First-principles data

Task: estimate the SCAN result for CuAl (P6/mmm).
Answer: unit-cell volume (Z = 3) 87.02 Å³

Task: estimate the r²SCAN result for Ba2SnN2 (Cmce).
Answer: unit-cell volume 954.0 Å³ and number of atoms in the cell 40